We ran r2SCAN on La$_2$PtZn (space group No. 38) and found that its field gradient Vzz (Zn) is 4.14 ×10²¹ V/m², its field gradient's asymmetry (Zn) is 0.19, its quadrupole coupling size (Zn) is 12.2 MHz and its highest NQR line (Zn) is 3.64 MHz.

We ran r2SCAN on Hf$_3$Ni$_2$PtZn$_3$ (space group No. 189) and found that its field gradient Vzz (Hf) is -5.03 ×10²¹ V/m², its quadrupole coupling size (Hf) is 410 MHz, its highest NQR line (Hf) is 87.9 MHz, its field gradient Vzz (Ni) is 6.35 ×10²¹ V/m² and its field gradient's asymmetry (Ni) is 0.00.